First-principles data

With learned potential, on a structure that it relaxed and DFT didn't, we obtain for TiNiAu(001) (#129) a ML-potential ΔE_ads(OH) on the ML-relaxed, not DFT-relaxed, structure of 0.05 eV.